Simulation summary

FGd$_4$Na$_5$O$_{16}$Si$_4$ (I$\bar{4}$), absolute temperature 300 K / DFT (r2SCAN) / intragranular κ$_{lat}$ along the a axis (grain size 100 nm): 1.1 W/(m·K) / intragranular κ$_{lat}$ along the b axis (grain size 100 nm): 1.1 W/(m·K) / c-axis κ$_{ph}$ within one 100 nm crystallite: 1.5 W/(m·K)
Ga$_7$Te$_{10}$ (R32), absolute temperature 600 K / r²SCAN+rVV10 / intragranular κ$_{lat}$ along the a axis (grain size 100 nm): 0.35 W/(m·K) / intragranular κ$_{lat}$ along the b axis (grain size 100 nm): 0.35 W/(m·K) / c-axis κ$_{ph}$ within one 100 nm crystallite: 0.59 W/(m·K)
Cu$_2$MgSe$_4$Si (I$\bar{4}$2m), absolute temperature 300 K / DFT (r2SCAN) / intragranular κ$_{lat}$ along the a axis (grain size 100 nm): 2.4 W/(m·K) / intragranular κ$_{lat}$ along the b axis (grain size 100 nm): 2.4 W/(m·K) / c-axis κ$_{ph}$ within one 100 nm crystallite: 1.8 W/(m·K)
ClO$_4$TmW (P$\bar{1}$), absolute temperature 600 K / DFT (r2SCAN) / intragranular κ$_{lat}$ along the a axis (grain size 100 nm): 1.2 W/(m·K) / intragranular κ$_{lat}$ along the b axis (grain size 100 nm): 1.3 W/(m·K) / c-axis κ$_{ph}$ within one 100 nm crystallite: 1.3 W/(m·K)
LiNSr (P4$_2$/mmc), absolute temperature 600 K / DFT (r2SCAN) / intragranular κ$_{lat}$ along the a axis (grain size 100 nm): 5.6 W/(m·K) / intragranular κ$_{lat}$ along the b axis (grain size 100 nm): 5.6 W/(m·K) / c-axis κ$_{ph}$ within one 100 nm crystallite: 3.0 W/(m·K)
CdCu$_2$Se$_2$SiTe$_2$ (Fmm2), absolute temperature 300 K / r²SCAN+rVV10 / intragranular κ$_{lat}$ along the a axis (grain size 100 nm): 2.0 W/(m·K) / intragranular κ$_{lat}$ along the b axis (grain size 100 nm): 1.8 W/(m·K) / c-axis κ$_{ph}$ within one 100 nm crystallite: 1.3 W/(m·K)